DFT results

We ran r²SCAN+rVV10 on K4La3CeTe8 [R-3m] and found that its field gradient Vzz (La) is 1.76 ×10²¹ V/m², its field gradient's asymmetry (La) is 0.13, its quadrupole coupling size (La) is 8.75 MHz and its highest NQR line (La) is 1.87 MHz.
When ZnMoN2 [P63mc] is calculated with HSE06+SOC, the undoped Seebeck coefficient (600 K) is -130 μV/K and the undoped Seebeck coefficient (900 K) is -112 μV/K.
We ran r²SCAN+rVV10 on hexagonal K5NaP2 [P63/mmc, #194] and found that its electron density of states mass is 0.18 m_e, its effective density of conduction states at 300 K is 2e+18 per cm³, its distance to the next conduction band is 0.73 eV, its hole mass is 5.3 m_e, its hole density of states mass is 15 m_e and its effective density of valence states at 300 K is 1.5e+21 per cm³.
When the point defect Sb(Ge) in beta-NaFeO2-type zinc germanium dinitride (atomic chemical potentials pinned by the products of host decomposition) is calculated with r²SCAN with HSE06 band edges (remark: further charges may be stable), the formation energy with Fermi level at valence band top (charge +1) is 0.48 eV.
We ran r2SCAN on triclinic RuP3 [P-1, #2] and found that its mean on site force constant (Ru) is 339 N/m and its mean on site force constant (P) is 256 N/m.
When Au substituting for Rh in WMoIrRh [Pmmm] (1 in 8) is calculated with PBEsol, the substitution energy is 1.19 eV.
When trigonal NaCaUBr6 [P-31c, #163] is calculated with r²SCAN+U, the energy above hull is 22 meV/atom and the density is 4.18 g/cm³.
We ran r2SCAN on Ni2In-type CaH2 [P63/mmc] and found that its elastic constant (C11) is 104 GPa, its elastic constant (C12) is 60.0 GPa, its elastic constant (C13) is 22.3 GPa, its elastic constant (C33) is 64.6 GPa and its elastic constant (C44) is 48.2 GPa.